{"formula": "Ra4PbS5", "sg": "I4", "xc": "r2SCAN+rVV10", "ΔHf [eV per atom]": -2.0}
{"formula": "orthorhombic Ba₂Cu₂In", "sg": "Immm", "xc": "PBEsol", "ΔHf [eV per atom]": -0.1}